Simulation summary

r2SCAN+U run on Li4MnRhO6 (#5) finished: volume = 8.6 Å³ per atom
r2SCAN+rVV10 run on BiSnCl5 (#14) finished: volume = 26.3 Å³ per atom